Calculated properties

Calculations on fluorite-type barium chloride with r²SCAN+rVV10 shifted to the HSE06 gap yield a long-wavelength refractive index of 1.70, an ε∞ of 2.88, a n at 589 nm of 1.72, a V-number of 48, a direct absorption onset at α = 1 μm⁻¹ of 7.17 eV and a calculated absorption edge offset above Eg of 0.26 eV. When BaCl2 (α, Pnma) is measured, the refractive index is 1.736.
Calculations on Rb2AgIrCl6 (Fm-3m) with r²SCAN+rVV10 shifted to the HSE06 gap yield a long-wavelength refractive index of 2.01, an ε∞ of 4.03, a n at 589 nm of 2.09, a direct absorption onset at α = 1 μm⁻¹ of 3.76 eV, a calculated absorption edge offset above Eg of 1.56 eV and a direct absorption onset at α = 10 μm⁻¹ of 4.12 eV.
Calculations on C₁₄H₁₅IO₄S (P1̄) with r²SCAN+rVV10 shifted to the HSE06 gap yield a long-wavelength refractive index of 1.77, an ε∞ of 3.15, a n at 589 nm of 1.82, a zero-frequency electronic birefringence Δn(0) of 0.287, a refractive-index anisotropy at 589 nm of 0.331 and a V-number of 25.
Calculations on C₁₆H₁₁NO₂ (P1̄) with r²SCAN+rVV10 shifted to the HSE06 gap yield a long-wavelength refractive index of 1.91, an ε∞ of 3.64, a n at 589 nm of 2.01, a zero-frequency electronic birefringence Δn(0) of 0.492, a refractive-index anisotropy at 589 nm of 0.611 and a V-number of 11.
With r²SCAN+U shifted to the HSE06 gap, we obtain for Mg₃₀CrSnO₃₂ (P4/mmm) a long-wavelength refractive index of 1.77, an ε∞ of 3.12, a n at 589 nm of 1.80, a zero-frequency electronic birefringence Δn(0) of 0.044, a refractive-index anisotropy at 589 nm of 0.065 and a V-number of 26.
With r²SCAN shifted to the HSE06 gap + SOC, we obtain for Rb2LiIrH6 (P-3m1) a long-wavelength refractive index of 1.75, an ε∞ of 3.06, a n at 589 nm of 1.79, a zero-frequency electronic birefringence Δn(0) of 0.033, a refractive-index anisotropy at 589 nm of 0.038 and a V-number of 30.
Calculations on ordered Cs₀.₇₅K₀.₂₅Te (Immm) with r²SCAN+rVV10 shifted to the HSE06 gap yield a long-wavelength refractive index of 2.01, an ε∞ of 4.06, a n at 589 nm of 2.14, a zero-frequency electronic birefringence Δn(0) of 0.406, a refractive-index anisotropy at 589 nm of 0.591 and a direct absorption onset at α = 1 μm⁻¹ of 2.42 eV.
Calculations on LiTlBr₄ (I4̄) with r²SCAN+rVV10 shifted to the HSE06 gap yield a long-wavelength refractive index of 2.00, an ε∞ of 3.98, a n at 589 nm of 2.13, a zero-frequency electronic birefringence Δn(0) of 0.001, a refractive-index anisotropy at 589 nm of 0.000 and a V-number of 7.8.
With r²SCAN shifted to the HSE06 gap, we obtain for AcAlTeO₆ (P3̄1c) a long-wavelength refractive index of 1.81, an ε∞ of 3.29, a n at 589 nm of 1.84, a zero-frequency electronic birefringence Δn(0) of 0.007, a refractive-index anisotropy at 589 nm of 0.008 and a V-number of 53.
With r²SCAN shifted to the HSE06 gap, we obtain for Na₂AcPuO₆ (P2₁/c) a long-wavelength refractive index of 2.11, an ε∞ of 4.43, a n at 589 nm of 2.21, a zero-frequency electronic birefringence Δn(0) of 0.016, a refractive-index anisotropy at 589 nm of 0.020 and a V-number of 12.
With r²SCAN+U shifted to the HSE06 gap, we obtain for DyFe2PaO8 (I-4m2) a long-wavelength refractive index of 2.34, an ε∞ of 5.46, a n at 589 nm of 2.83, a zero-frequency electronic birefringence Δn(0) of 0.320, a refractive-index anisotropy at 589 nm of 1.011 and a direct absorption onset at α = 1 μm⁻¹ of 1.85 eV.
With r²SCAN+rVV10 shifted to the HSE06 gap, we obtain for ordered Rb₀.₅K₁.₅AuAs (Pm) a long-wavelength refractive index of 2.65, an ε∞ of 7.04, a n at 589 nm of 3.36, a zero-frequency electronic birefringence Δn(0) of 0.598, a refractive-index anisotropy at 589 nm of 0.955 and a direct absorption onset at α = 1 μm⁻¹ of 2.07 eV.